Formula & Symmetry & Theory & Result \\
\hline
Ba$_{2}$SrCaAu & P4/mmm & r2SCAN & imaginary part of the interband dielectric function at 0.5 eV 52; imaginary part of the interband dielectric function at 0.75 eV 36; imaginary part of the interband dielectric function at 1 eV 30; imaginary part of the interband dielectric function at 1.25 eV 22; imaginary part of the interband dielectric function at 1.5 eV 15; imaginary part of the interband dielectric function at 2 eV 4.1 \\
Mg$_{4}$Ag$_{2}$In$_{5}$ & P2/m & r2SCAN & imaginary part of the interband dielectric function at 3 eV 6.6; imaginary part of the interband dielectric function at 5 eV 1.6 \\
La6Ag5Zn & Immm & r2SCAN & imaginary part of the interband dielectric function at 3 eV 7.1; imaginary part of the interband dielectric function at 5 eV 4.7 \\
YRuZn$_{2}$ & P2$_{1}$/m & r2SCAN & imaginary part of the interband dielectric function at 0.5 eV 87; imaginary part of the interband dielectric function at 0.75 eV 62; imaginary part of the interband dielectric function at 1 eV 42; imaginary part of the interband dielectric function at 1.25 eV 31; imaginary part of the interband dielectric function at 1.5 eV 27; imaginary part of the interband dielectric function at 2 eV 19 \\
PdPtIn & C2/m & r2SCAN & imaginary part of the interband dielectric function at 3 eV 11; imaginary part of the interband dielectric function at 5 eV 7.1 \\
Mg$_{4}$InGa$_{2}$ & R-3m & r2SCAN & imaginary part of the interband dielectric function at 3 eV 11; imaginary part of the interband dielectric function at 5 eV 1.6 \\
ZrPdPtZn & I-4m2 & r2SCAN & imaginary part of the interband dielectric function at 3 eV 15; imaginary part of the interband dielectric function at 5 eV 11 \\
CaYAuSe$_{3}$ & P2$_{1}$/m & r2SCAN & imaginary part of the interband dielectric function at 3 eV 7.1; imaginary part of the interband dielectric function at 5 eV 7.3 \\
Ba$_{3}$Zn$_{8}$In$_{3}$ & Immm & r2SCAN & imaginary part of the interband dielectric function at 3 eV 9.7; imaginary part of the interband dielectric function at 5 eV 4.2 \\
Y$_{2}$Co$_{3}$Ru & P6$_{3}$/mmc & r2SCAN & imaginary part of the interband dielectric function at 0.5 eV 70; imaginary part of the interband dielectric function at 0.75 eV 61; imaginary part of the interband dielectric function at 1 eV 40; imaginary part of the interband dielectric function at 1.25 eV 31; imaginary part of the interband dielectric function at 1.5 eV 33; imaginary part of the interband dielectric function at 2 eV 26 \\
BaCu$_{3}$Ga$_{2}$ & Cmcm & r2SCAN & imaginary part of the interband dielectric function at 0.5 eV 84; imaginary part of the interband dielectric function at 0.75 eV 48; imaginary part of the interband dielectric function at 1 eV 36; imaginary part of the interband dielectric function at 1.25 eV 28; imaginary part of the interband dielectric function at 1.5 eV 23; imaginary part of the interband dielectric function at 2 eV 17 \\
Sr2AgAu3 & Cm & r2SCAN & imaginary part of the interband dielectric function at 0.5 eV 57; imaginary part of the interband dielectric function at 0.75 eV 28; imaginary part of the interband dielectric function at 1 eV 15; imaginary part of the interband dielectric function at 1.25 eV 10; imaginary part of the interband dielectric function at 1.5 eV 12; imaginary part of the interband dielectric function at 2 eV 15 \\
Ru$_{3}$Si & P4/mmm & r2SCAN & imaginary part of the interband dielectric function at 3 eV 32; imaginary part of the interband dielectric function at 5 eV 7.9 \\
LaTcNiSi2 & I-4m2 & r2SCAN & imaginary part of the interband dielectric function at 3 eV 11; imaginary part of the interband dielectric function at 5 eV 8.2 \\
Sc$_{8}$As$_{4}$S$_{3}$ & C2/m & r2SCAN & imaginary part of the interband dielectric function at 0.5 eV 42; imaginary part of the interband dielectric function at 0.75 eV 22; imaginary part of the interband dielectric function at 1 eV 21; imaginary part of the interband dielectric function at 1.25 eV 11; imaginary part of the interband dielectric function at 1.5 eV 7.6; imaginary part of the interband dielectric function at 2 eV 5.0 \\
ScPtAs & P-62m & r2SCAN & imaginary part of the interband dielectric function at 3 eV 15; imaginary part of the interband dielectric function at 5 eV 8.9 \\
Ti$_{3}$Ta$_{2}$MoB$_{4}$ & Amm2 & r2SCAN & imaginary part of the interband dielectric function at 0.5 eV 60; imaginary part of the interband dielectric function at 0.75 eV 36; imaginary part of the interband dielectric function at 1 eV 24; imaginary part of the interband dielectric function at 1.25 eV 21; imaginary part of the interband dielectric function at 1.5 eV 21; imaginary part of the interband dielectric function at 2 eV 25 \\
Ba2IrPdZn6 & Fm-3m & r2SCAN & imaginary part of the interband dielectric function at 0.5 eV 5.3; imaginary part of the interband dielectric function at 0.75 eV 15; imaginary part of the interband dielectric function at 1 eV 12; imaginary part of the interband dielectric function at 1.25 eV 4.3; imaginary part of the interband dielectric function at 1.5 eV 3.7; imaginary part of the interband dielectric function at 2 eV 9.7 \\
Ti$_{2}$MnRu & Fm-3m & r2SCAN & imaginary part of the interband dielectric function at 0.5 eV 41; imaginary part of the interband dielectric function at 0.75 eV 41; imaginary part of the interband dielectric function at 1 eV 24; imaginary part of the interband dielectric function at 1.25 eV 31; imaginary part of the interband dielectric function at 1.5 eV 31; imaginary part of the interband dielectric function at 2 eV 22 \\
HfIrPdIn & F-43m & r2SCAN & imaginary part of the interband dielectric function at 0.5 eV 51; imaginary part of the interband dielectric function at 0.75 eV 63; imaginary part of the interband dielectric function at 1 eV 32; imaginary part of the interband dielectric function at 1.25 eV 13; imaginary part of the interband dielectric function at 1.5 eV 12; imaginary part of the interband dielectric function at 2 eV 8.9 \\
CaAg$_{2}$Au$_{9}$ & R-3m & r2SCAN & imaginary part of the interband dielectric function at 0.5 eV 42; imaginary part of the interband dielectric function at 0.75 eV 22; imaginary part of the interband dielectric function at 1 eV 28; imaginary part of the interband dielectric function at 1.25 eV 19; imaginary part of the interband dielectric function at 1.5 eV 21; imaginary part of the interband dielectric function at 2 eV 12 \\
CaPt$_{2}$Al & Pmmn & r2SCAN & imaginary part of the interband dielectric function at 0.5 eV 46; imaginary part of the interband dielectric function at 0.75 eV 25; imaginary part of the interband dielectric function at 1 eV 24; imaginary part of the interband dielectric function at 1.25 eV 24; imaginary part of the interband dielectric function at 1.5 eV 24; imaginary part of the interband dielectric function at 2 eV 13 \\
Pd$_{3}$Zn$_{5}$ & Fmmm & r2SCAN & imaginary part of the interband dielectric function at 0.5 eV 66; imaginary part of the interband dielectric function at 0.75 eV 38; imaginary part of the interband dielectric function at 1 eV 22; imaginary part of the interband dielectric function at 1.25 eV 17; imaginary part of the interband dielectric function at 1.5 eV 11; imaginary part of the interband dielectric function at 2 eV 7.8 \\
SrRu$_{2}$Ga$_{2}$B & P4/mmm & r2SCAN & imaginary part of the interband dielectric function at 0.5 eV 13; imaginary part of the interband dielectric function at 0.75 eV 20; imaginary part of the interband dielectric function at 1 eV 26; imaginary part of the interband dielectric function at 1.25 eV 15; imaginary part of the interband dielectric function at 1.5 eV 9.8; imaginary part of the interband dielectric function at 2 eV 12 \\